Within r²SCAN+rVV10, Na4Sc3CrTe8 (R-3m) is found to have an effective mass of electrons of 0.90 m0.
Rb<sub>2</sub>TiBr<sub>4</sub>F<sub>2</sub> (I4/mmm, #139) was studied in r²SCAN+rVV10, where its effective mass of electrons equals 2.80 m0.
BrI (Cmcm, #63) (-3% equibiaxial strain in (001)) was studied in DFT (LDA), where its effective mass of electrons equals 0.93 m0.
Within DFT-r2SCAN, Ca<sub>2</sub>TaN<sub>3</sub> (Cmce, #64) is found to have an effective mass of electrons of 0.51 m0.
Within DFT-r2SCAN, K<sub>2</sub>In<sub>2</sub>RuO<sub>6</sub> (C2/m, #12) is found to have an effective mass of electrons of 1.20 m0.
Within r²SCAN+rVV10, BaHgS<sub>2</sub> (Pmc2<sub>1</sub>, #26) is found to have an effective mass of electrons of 0.39 m0.
Within r²SCAN+U, Ba<sub>3</sub>MnTa<sub>4</sub>O<sub>15</sub> (P4/mbm, #127) is found to have an effective mass of electrons of 0.63 m0.
AgFe2S3 (P21/c) was studied in DFT-r2SCAN, where its effective mass of electrons equals 2.90 m0.
Within DFT-r2SCAN, Ga<sub>2</sub>AlB<sub>2</sub>As<sub>5</sub> (Cm, #8) (-1% equibiaxial strain in (010)) is found to have an effective mass of electrons of 0.36 m0.
Within r²SCAN+U, BaYFe<sub>2</sub>O<sub>5</sub> (P4/mmm, #123) is found to have an effective mass of electrons of 7.60 m0.
C<sub>18</sub>H<sub>7</sub>F<sub>5</sub> (C2/c, #15) was studied in r²SCAN+rVV10, where its effective mass of electrons equals 12.00 m0.
Within DFT (LDA), Cs3RhClF5 (Cm) (remark: doubtful) is found to have an effective mass of electrons of 3.92 m0.